First-principles data

| Crystal | Space group | Theory | Result |
|---|---|---|---|
| intermetallic Sr2Ag3GaSn4 | P-4m2 | DFT (r2SCAN) | energy above hull (E_hull) 12 meV atom⁻¹; cohesive energy 3.19 eV per atom; total DOS at the Fermi energy 0.27 per eV per atom; band value of the electronic specific heat coefficient 6.3 mJ/(mol K²); crystallographic density D_x 6.84 g cm⁻³; DFT+SOC formation energy -0.380 eV per atom |
| intermetallic ScV6Sn6 | P6/mmm | DFT (r2SCAN) | energy above hull (E_hull) 0.0 meV atom⁻¹; cohesive energy 4.21 eV per atom; total DOS at the Fermi energy 0.30 per eV per atom; band value of the electronic specific heat coefficient 9.2 mJ/(mol K²); crystallographic density D_x 7.50 g cm⁻³; DFT+SOC formation energy -0.236 eV per atom |
| intermetallic Zr4Co3Ru | Pmmm | DFT (r2SCAN) | energy above hull (E_hull) 8 meV atom⁻¹; cohesive energy 5.81 eV per atom; total DOS at the Fermi energy 0.58 per eV per atom; band value of the electronic specific heat coefficient 10.88 mJ/(mol K²); crystallographic density D_x 7.97 g cm⁻³ |
| CuMg14FeO16 (copper magnesium iron oxide) | P4/mmm | r2SCAN+U | energy above hull (E_hull) 39 meV atom⁻¹; total DOS at the Fermi energy 0.09 per eV per atom; band value of the electronic specific heat coefficient 6.4 mJ/(mol K²); crystallographic density D_x 3.96 g cm⁻³ |
| Sc2AuGa3 | Pmm2 | DFT (r2SCAN) | energy above hull (E_hull) 32 meV atom⁻¹; cohesive energy 4.03 eV per atom; total DOS at the Fermi energy 0.51 per eV per atom; band value of the electronic specific heat coefficient 7.20 mJ/(mol K²); crystallographic density D_x 7.66 g cm⁻³; DFT+SOC formation energy -0.715 eV per atom |
| intermetallic SrAg2Zn | Pnma | DFT (r2SCAN) | energy above hull (E_hull) 30 meV atom⁻¹; cohesive energy 2.48 eV per atom; total DOS at the Fermi energy 0.45 per eV per atom; band value of the electronic specific heat coefficient 4.28 mJ/(mol K²); crystallographic density D_x 6.85 g cm⁻³ |
| Ca2MgAu4Al3 | P-4m2 | DFT (r2SCAN) | energy above hull (E_hull) 28 meV atom⁻¹; cohesive energy 3.71 eV per atom; total DOS at the Fermi energy 0.49 per eV per atom; band value of the electronic specific heat coefficient 11.6 mJ/(mol K²); crystallographic density D_x 7.80 g cm⁻³; DFT+SOC formation energy -0.698 eV per atom |
| intermetallic HfZn22 | Fd-3m | DFT (r2SCAN) | energy above hull (E_hull) 2 meV atom⁻¹; cohesive energy 1.74 eV per atom; total DOS at the Fermi energy 0.15 per eV per atom; band value of the electronic specific heat coefficient 8.3 mJ/(mol K²); crystallographic density D_x 8.01 g cm⁻³; DFT+SOC formation energy -0.057 eV per atom |
| CaHf4S8 | R-3m | DFT (r2SCAN) | energy above hull (E_hull) 0.0 meV atom⁻¹; cohesive energy 5.84 eV per atom; total DOS at the Fermi energy 0.31 per eV per atom; band value of the electronic specific heat coefficient 9.6 mJ/(mol K²); crystallographic density D_x 5.58 g cm⁻³; DFT+SOC formation energy -1.900 eV per atom |
| MnRh3Ge2 (manganese rhodium germanide) | P63/mmc | DFT (r2SCAN) | energy above hull (E_hull) 84 meV atom⁻¹; cohesive energy 5.04 eV per atom; total DOS at the Fermi energy 0.42 per eV per atom; band value of the electronic specific heat coefficient 5.88 mJ/(mol K²); crystallographic density D_x 9.69 g cm⁻³ |
| intermetallic Hf3Mn | Immm | DFT (r2SCAN) | energy above hull (E_hull) 96 meV atom⁻¹; cohesive energy 5.56 eV per atom; total DOS at the Fermi energy 0.48 per eV per atom; band value of the electronic specific heat coefficient 4.56 mJ/(mol K²); crystallographic density D_x 12.91 g cm⁻³; DFT+SOC formation energy 0.017 eV per atom |
| MnFe6Si (manganese iron silicide) | Cmmm | DFT (r2SCAN) | energy above hull (E_hull) 84 meV atom⁻¹; cohesive energy 4.54 eV per atom; total DOS at the Fermi energy 0.53 per eV per atom; band value of the electronic specific heat coefficient 9.92 mJ/(mol K²); crystallographic density D_x 7.47 g cm⁻³ |
| intermetallic VRh2Ir | Amm2 | DFT (r2SCAN) | energy above hull (E_hull) 0.0 meV atom⁻¹; cohesive energy 6.14 eV per atom; total DOS at the Fermi energy 0.49 per eV per atom; band value of the electronic specific heat coefficient 4.56 mJ/(mol K²); crystallographic density D_x 13.77 g cm⁻³; DFT+SOC formation energy -0.475 eV per atom |
| intermetallic CaNi2Ga | R-3m | DFT (r2SCAN) | energy above hull (E_hull) 1 meV atom⁻¹; cohesive energy 3.94 eV per atom; total DOS at the Fermi energy 0.51 per eV per atom; band value of the electronic specific heat coefficient 4.84 mJ/(mol K²); crystallographic density D_x 6.14 g cm⁻³ |
| intermetallic AuZn15 | P-6m2 | DFT (r2SCAN) | energy above hull (E_hull) 8 meV atom⁻¹; cohesive energy 1.63 eV per atom; total DOS at the Fermi energy 0.16 per eV per atom; band value of the electronic specific heat coefficient 6.1 mJ/(mol K²); crystallographic density D_x 8.56 g cm⁻³; DFT+SOC formation energy -0.040 eV per atom |
| Ag3PuBr8 (silver plutonium bromide) | R-3m | r2SCAN+rVV10 | energy above hull (E_hull) 20 meV atom⁻¹; cohesive energy 2.96 eV per atom; total DOS at the Fermi energy 0.62 per eV per atom; band value of the electronic specific heat coefficient 17.6 mJ/(mol K²); crystallographic density D_x 5.79 g cm⁻³; DFT+SOC formation energy -0.877 eV per atom |
| ScHf2Ge2 (scandium hafnium germanide) | P4/mbm | DFT (r2SCAN) | energy above hull (E_hull) 73 meV atom⁻¹; cohesive energy 5.64 eV per atom; total DOS at the Fermi energy 0.58 per eV per atom; band value of the electronic specific heat coefficient 6.90 mJ/(mol K²); crystallographic density D_x 9.55 g cm⁻³; DFT+SOC formation energy -0.743 eV per atom |
| Pd8AgSb2 (palladium silver antimonide) | Immm | DFT (r2SCAN) | energy above hull (E_hull) 11 meV atom⁻¹; cohesive energy 4.03 eV per atom; total DOS at the Fermi energy 0.31 per eV per atom; band value of the electronic specific heat coefficient 7.9 mJ/(mol K²); crystallographic density D_x 10.93 g cm⁻³; DFT+SOC formation energy -0.316 eV per atom |
| Au2GeBi | Pmmn | DFT (r2SCAN) | energy above hull (E_hull) 60 meV atom⁻¹; cohesive energy 3.20 eV per atom; total DOS at the Fermi energy 0.36 per eV per atom; band value of the electronic specific heat coefficient 3.40 mJ/(mol K²); crystallographic density D_x 12.45 g cm⁻³; DFT+SOC formation energy 0.063 eV per atom |
| NpPt5Si (neptunium platinum silicide) | P4/mmm | DFT (r2SCAN) | energy above hull (E_hull) 0.0 meV atom⁻¹; cohesive energy 6.19 eV per atom; total DOS at the Fermi energy 0.41 per eV per atom; band value of the electronic specific heat coefficient 6.72 mJ/(mol K²); crystallographic density D_x 17.47 g cm⁻³ |
| Ta3C2P | P63/mmc | DFT (r2SCAN) | energy above hull (E_hull) 57 meV atom⁻¹; cohesive energy 7.82 eV per atom; total DOS at the Fermi energy 0.35 per eV per atom; band value of the electronic specific heat coefficient 4.92 mJ/(mol K²); crystallographic density D_x 13.18 g cm⁻³; DFT+SOC formation energy -0.738 eV per atom |
| intermetallic SrCu9Al4 | I4/mcm | DFT (r2SCAN) | energy above hull (E_hull) 0.0 meV atom⁻¹; cohesive energy 3.91 eV per atom; total DOS at the Fermi energy 0.41 per eV per atom; band value of the electronic specific heat coefficient 13.7 mJ/(mol K²); crystallographic density D_x 6.32 g cm⁻³ |
| intermetallic PdAgAu6 | Amm2 | DFT (r2SCAN) | energy above hull (E_hull) 11 meV atom⁻¹; cohesive energy 3.51 eV per atom; total DOS at the Fermi energy 0.31 per eV per atom; band value of the electronic specific heat coefficient 5.84 mJ/(mol K²); crystallographic density D_x 16.89 g cm⁻³; DFT+SOC formation energy -0.068 eV per atom |
| Ni20Sn3B6 (nickel tin boride) | Fm-3m | DFT (r2SCAN) | energy above hull (E_hull) 11 meV atom⁻¹; cohesive energy 5.08 eV per atom; total DOS at the Fermi energy 0.65 per eV per atom; band value of the electronic specific heat coefficient 44.7 mJ/(mol K²); crystallographic density D_x 8.95 g cm⁻³; DFT+SOC formation energy -0.251 eV per atom |
| ZrTaS4 (zirconium tantalum sulfide) | C2/m | r2SCAN+rVV10 | energy above hull (E_hull) 43 meV atom⁻¹; cohesive energy 5.90 eV per atom; total DOS at the Fermi energy 0.36 per eV per atom; band value of the electronic specific heat coefficient 5.04 mJ/(mol K²); crystallographic density D_x 5.28 g cm⁻³; DFT+SOC formation energy -1.457 eV per atom |
| CeAsTe | I4/mmm | r2SCAN+rVV10 | energy above hull (E_hull) 28 meV atom⁻¹; cohesive energy 4.69 eV per atom; total DOS at the Fermi energy 0.74 per eV per atom; band value of the electronic specific heat coefficient 5.25 mJ/(mol K²); crystallographic density D_x 7.17 g cm⁻³; DFT+SOC formation energy -1.386 eV per atom |
| Y2AlGe2 (yttrium aluminum germanide) | P4/mbm | DFT (r2SCAN) | energy above hull (E_hull) 24 meV atom⁻¹; cohesive energy 4.72 eV per atom; total DOS at the Fermi energy 0.38 per eV per atom; band value of the electronic specific heat coefficient 4.55 mJ/(mol K²); crystallographic density D_x 5.51 g cm⁻³ |
| La2MnCu3Ge4 | P-4m2 | DFT (r2SCAN) | energy above hull (E_hull) 30 meV atom⁻¹; cohesive energy 4.41 eV per atom; total DOS at the Fermi energy 0.23 per eV per atom; band value of the electronic specific heat coefficient 5.5 mJ/(mol K²); crystallographic density D_x 7.28 g cm⁻³ |
| intermetallic WCrAl | P3m1 | DFT (r2SCAN) | energy above hull (E_hull) 136 meV atom⁻¹; cohesive energy 5.03 eV per atom; total DOS at the Fermi energy 0.09 per eV per atom; band value of the electronic specific heat coefficient 0.63 mJ/(mol K²); crystallographic density D_x 10.16 g cm⁻³; DFT+SOC formation energy -0.005 eV per atom |
| SrPd4As3 (strontium palladium arsenide) | P4/mmm | DFT (r2SCAN) | energy above hull (E_hull) 43 meV atom⁻¹; cohesive energy 3.99 eV per atom; total DOS at the Fermi energy 0.49 per eV per atom; band value of the electronic specific heat coefficient 9.12 mJ/(mol K²); crystallographic density D_x 8.19 g cm⁻³ |
| Sc4NiRu2 | R-3m | DFT (r2SCAN) | energy above hull (E_hull) 107 meV atom⁻¹; cohesive energy 5.21 eV per atom; total DOS at the Fermi energy 0.42 per eV per atom; band value of the electronic specific heat coefficient 6.93 mJ/(mol K²); crystallographic density D_x 5.78 g cm⁻³ |
| intermetallic Mg2NiGa | P63/mmc | DFT (r2SCAN) | energy above hull (E_hull) 30 meV atom⁻¹; cohesive energy 2.99 eV per atom; total DOS at the Fermi energy 0.30 per eV per atom; band value of the electronic specific heat coefficient 2.80 mJ/(mol K²); crystallographic density D_x 4.45 g cm⁻³ |